- wurtzite zinc oxide, -1.5% biaxial strain in the (0001) plane: PBE m_h* (harmonic average over directions) 0.439 m_e; vs expt.: unstrained ZnO (wurtzite, P63mc): hole mass 0.59 m_e
- Mg3Cd4HgSe8 (space group Pm, no. 6), +2% biaxial strain in the (010) plane, other dimensions held: LDA m_h* (harmonic average over directions) 0.226 m_e, energy relative to the unstrained structure 7.107 meV/atom, mean in-plane normal stress in the tension-positive convention 2.234 GPa
- zinc-blende ZnS (space group F-43m), +1% uniaxial strain along [110]: r2SCAN m_h* (harmonic average over directions) 0.399 m_e, energy relative to the unstrained structure 0.520 meV/atom, longitudinal stress in uniaxial tension (+) or compression (−) 0.926 GPa; vs expt.: unstrained ZnS (zincblende, F-43m): hole mass 0.59 m_e (300 K)
- Li12Ga4SO11 (space group Amm2): PBEsol (remark: doubtful) m_h* (harmonic average over directions) 1.886 m_e
- α-quartz silica (space group P3121, no. 152), -1% biaxial strain in the (0001) plane: PBEsol (remark: doubtful) m_h* (harmonic average over directions) 3.309 m_e
- Ga5AlSb6 (space group Cm): r2SCAN (remark: doubtful: the gap is so narrow that the bands may be inverted) m_h* (harmonic average over directions) 0.046 m_e
- Sc2Ge2Te5 (space group P-3m1, no. 164): LDA m_h* (harmonic average over directions) 0.701 m_e
- zinc-blende aluminum phosphide, at 1.5 GPa: PBEsol m_h* (harmonic average over directions) 0.347 m_e
- Lu2InGaO6 (space group P-6m2, no. 187): PBE m_h* (harmonic average over directions) 1.186 m_e
- wurtzite magnesium selenide (space group P63mc, no. 186), +1% biaxial strain in the (0001) plane: PBE m_h* (harmonic average over directions) 0.490 m_e, energy relative to the unstrained structure 1.227 meV/atom, mean in-plane normal stress in the tension-positive convention 0.700 GPa
- zinc silicon nitride (ZnSiN2) (space group R3m, no. 160): r2SCAN+D4 m_h* (harmonic average over directions) 0.690 m_e
- Al6P5As (space group P3m1): vdW-DF-C09 m_h* (harmonic average over directions) 0.398 m_e
- LiMgAs (space group F-43m, no. 216), at 10 GPa: LDA+SOC m_h* (harmonic average over directions) 0.306 m_e
- LiBaAs (space group P-6m2, no. 187), at 1.5 GPa: LDA (VWN) m_h* (harmonic average over directions) 0.130 m_e
- In3AlO6 (space group R3, no. 146), +1% biaxial strain in the (10-10) plane: LDA (remark: doubtful) m_h* (harmonic average over directions) 2.342 m_e
- MgCdTe2 (space group P-4m2, no. 115): PBE m_h* (harmonic average over directions) 0.283 m_e, ΔH_mix relative to CdTe (F-43m) and MgTe (F-43m) 2.590 meV/atom